Calculated properties

We ran r²SCAN on Co1 Ga3 Sc3 Sn2 (space group No. 189) and found that its plasma frequency is 3.00 eV, its rms Fermi velocity is 4.40 ×10⁵ m/s, its resistivity times mean free path is 25.5 ×10⁻¹⁶ Ω m², its lowest plasma frequency is 2.86 eV, its highest plasma frequency is 3.08 eV and its resistivity times mean free path along best axis is 25.4 ×10⁻¹⁶ Ω m².
When Fe2 Pd5 Rh1 (space group No. 55) is calculated with r²SCAN, the plasma frequency is 5.13 eV, the rms Fermi velocity is 5.15 ×10⁵ m/s, the resistivity times mean free path is 12.2 ×10⁻¹⁶ Ω m², the lowest plasma frequency is 5.07 eV, the highest plasma frequency is 5.23 eV and the resistivity times mean free path along best axis is 11.6 ×10⁻¹⁶ Ω m².
We ran r²SCAN on MnRhGe (space group P-62m) and found that its plasma frequency is 3.67 eV, its rms Fermi velocity is 5.35 ×10⁵ m/s, its resistivity times mean free path is 20.6 ×10⁻¹⁶ Ω m², its lowest plasma frequency is 2.60 eV, its highest plasma frequency is 5.19 eV and its resistivity times mean free path along best axis is 10.4 ×10⁻¹⁶ Ω m².
When TmMnGe (space group Pnma) is calculated with r²SCAN, the plasma frequency is 1.47 eV, the rms Fermi velocity is 1.71 ×10⁵ m/s, the resistivity times mean free path is 41.7 ×10⁻¹⁶ Ω m², the lowest plasma frequency is 1.23 eV, the highest plasma frequency is 1.61 eV and the resistivity times mean free path along best axis is 34.1 ×10⁻¹⁶ Ω m².
We ran r²SCAN on Al2 Zn1 Zr1 (space group No. 123) and found that its plasma frequency is 5.62 eV, its rms Fermi velocity is 9.35 ×10⁵ m/s, its resistivity times mean free path is 15.2 ×10⁻¹⁶ Ω m², its lowest plasma frequency is 5.50 eV, its highest plasma frequency is 5.85 eV and its resistivity times mean free path along best axis is 14.2 ×10⁻¹⁶ Ω m².
We ran r²SCAN on La3 Rh4 Si2 (space group No. 12) and found that its plasma frequency is 2.94 eV, its rms Fermi velocity is 3.82 ×10⁵ m/s, its resistivity times mean free path is 22.8 ×10⁻¹⁶ Ω m², its lowest plasma frequency is 1.96 eV, its highest plasma frequency is 3.38 eV and its resistivity times mean free path along best axis is 17.6 ×10⁻¹⁶ Ω m².
We ran r²SCAN on Au4 P2 Sr3 (space group No. 12) and found that its plasma frequency is 3.72 eV, its rms Fermi velocity is 8.73 ×10⁵ m/s, its resistivity times mean free path is 31.7 ×10⁻¹⁶ Ω m², its lowest plasma frequency is 0.68 eV, its highest plasma frequency is 4.97 eV and its resistivity times mean free path along best axis is 18.4 ×10⁻¹⁶ Ω m².
When MgAg2Ga6 (space group P21/c) is calculated with r²SCAN, the plasma frequency is 5.31 eV, the rms Fermi velocity is 8.14 ×10⁵ m/s, the resistivity times mean free path is 15.4 ×10⁻¹⁶ Ω m², the lowest plasma frequency is 4.59 eV, the highest plasma frequency is 6.15 eV and the resistivity times mean free path along best axis is 12.3 ×10⁻¹⁶ Ω m².